monoclinic Ba₈BiP₄ (space group C2/m) | r2SCAN+rVV10 | logarithmic derivative of the magnetic moment with respect to volume: -1.05 | bulk modulus: 17.0 GPa
monoclinic ordered Au₂ZrSe₁.₅S₁.₅ (space group Cm) | DFT-r2SCAN | calculated band gap: 0.46 eV
cubic HfGe(111) surface (space group Fm-3m), top layer half a layer of Hf, then Ge | DFT-r2SCAN | work function Φ: 2.94 eV
orthorhombic Sc₃Bi₂Sb (space group Immm) | r2SCAN+rVV10 | 3d-projected electron count per Sc site in the occupied bands: 1.8 | occupied Sc 3d band center relative to the Fermi level: -2.16 eV | 6s-projected electron count per Bi site in the occupied bands: 1.7 | occupied Bi 6s band center relative to the Fermi level: -11.05 eV | 6p-projected electron count per Bi site in the occupied bands: 4.0 | occupied Bi 6p band center relative to the Fermi level: -2.50 eV
hexagonal Sc₈IrGa₃ (space group P6₃mc) | DFT-r2SCAN | calculated band gap: 0.00 eV
orthorhombic SrAgScSe₃ (space group Pnma) | DFT-r2SCAN | EFG tensor eigenvalue Vzz for Ag: 2.59 ×10²¹ V/m² | asymmetry parameter η of the Ag EFG tensor: 0.32 | EFG tensor eigenvalue Vzz for Sr: 2.45 ×10²¹ V/m² | asymmetry parameter η of the Sr EFG tensor: 0.30 | Sr NQCC (absolute value): 18.1 MHz | highest ν_NQR(Sr): 2.99 MHz
hexagonal Co₂AlGe (space group P-6m2) | DFT-r2SCAN | B0: 159 GPa
I4/mmm Sr2TiO4(110) on R-3c AlF3(01-12) | r2SCAN+rVV10 | separation work: 1.34 J/m² | minimum interfacial distance: 1.80 Å | interface dipole (ID): -3.16 eV
orthorhombic La₃CoGa₁₀ (space group Pmmm) | DFT-r2SCAN | mean imaginary dielectric constant ε₂ due to interband transitions at wavelengths of 800 to 2500 nm: 31
Ba3ZrTi2O9 (space group Amm2), +1% biaxial strain in the (001) plane, other dimensions held | LAK (remark: doubtful) | reciprocal of the direction-averaged inverse hole effective mass: 1.465 m_0
rhombohedral K₂H₆GeO₆ (space group R-3) | MACE-MPA-0 (machine-learned potential) | arithmetic mean of the Voigt and Reuss shear moduli: 10.20 GPa | Young's modulus E in the Hill approximation: 27.87 GPa | C11: 50.45 GPa | C12: 18.80 GPa | C13: 33.36 GPa | C33: 41.71 GPa
monoclinic LiPaSeS₂ (space group P2₁/m) | DFT-HSE06 | calculated band gap: 1.15 eV
orthorhombic ZnPdPt₂O₆ (space group Cmmm) | DFT-HSE06 | ε_inf: 7.14 | RI: 2.67 | birefringence: 0.180 | below-bandgap Fresnel reflectance: 0.207 | electronic polarizability: 17.9 Å³ per formula unit
orthorhombic AgCu₂PS₄ (space group Pmn2₁), +1.6% biaxial strain in (001), no Poisson relaxation | DFT-PBEsol (remark: doubtful) | static dielectric constant κ: 11.2
tetragonal ErPtSb (space group P4₂/mmc) | rMS-RPBEl | electronic density of states near the Fermi level (within about 0.4 eV): 1.677 states/eV per atom | electron spin polarization in an energy window around EF: -75.62 % | largest local magnetic moment (spin contribution): 2.630 μ_B
TiNb5 (space group C2/m) | DFT-r2SCAN | E_form: 0.01 eV per atom